Calculated properties

## TiZrC (P-62m, #189)
SCAN+rVV10 results
unit-cell volume (Z = 3): 119.1 Å³

## ScGe2TaO6 (P4/mmm, #123)
DFT (PBEsol) results
cell volume (10 atoms): 126.8 Å³

## Ni5Ti (C2/m, #12)
MACE-MPA-0 (machine-learned potential) results
unit cell volume: 138.8 Å³
number of formula units Z: 2

## TiTaO4 (P-4m2)
MACE-MPA-0 (machine-learned potential) results
cell volume V (6 atoms): 63.23 Å³

## CuAl2PSe2 (I-4m2)
DFT-LDA results
cell volume: 246.9 Å³
number of formula units Z: 2

## Ge2C (Cmmm, #65)
r2SCAN meta-GGA results
unit cell volume: 717.5 Å³
number of formula units Z: 12

## Ca4Li2Na2SbAsP2 (Pm, #6)
HSEsol results
unit cell volume (12 atoms): 310.5 Å³

## PtBa3O4 (I4/mmm, #139)
DFT-LDA results
unit-cell volume (16 atoms): 277.0 Å³

## CuPt-ordered InAs0.5Sb0.5 (R3m, #160)
MACE-MPA-0 (machine-learned potential) results
unit-cell volume (hexagonal axes, 12 atoms): 395.4 Å³

## MnRb6Cl8 (Fm-3m, #225)
r2SCAN+U+rVV10 results
unit cell volume: 2123 Å³
number of atoms in the cell: 60
volume per atom: 35.39 Å³

## Co2Rh (Cmcm)
r2SCAN meta-GGA results
cell volume V (Z = 4): 143.8 Å³
volume per atom: 11.98 Å³

## AlSCl (P3m1)
HSE06+D3 results
volume of the conventional unit cell (Z = 1): 71.83 Å³

## L10 CuAu (P4/mmm, #123)
rev-vdW-DF2 results
unit cell volume: 29.53 Å³
number of atoms in the cell: 2

## VTaO5 (P2/m, #10)
MACE-MPA-0 (machine-learned potential) results
unit cell volume: 185.6 Å³
number of formula units Z: 2

## KCs3BrICl2 (P4/mmm)
DFT-LDA results
volume of the conventional unit cell: 322.3 Å³
number of atoms in the cell: 8

## AlY2InN4 (P-4m2, #115)
SevenNet-l3i5+D3(BJ) (machine-learned potential) results
cell volume V (8 atoms): 119.3 Å³